DFT results

orthorhombic PtCu₂ (Immm) by DFT-PBEsol => S-wave velocity of the polycrystalline material 2.092 km s⁻¹, Debye temperature (elastic) 300.5 K
AlB2-type scandium diboride (P6/mmm) by SCAN => enthalpy of formation -0.88 eV/atom [measured: formation enthalpy = -63.3 kcal/mol, or -0.915 eV/atom (298 K)]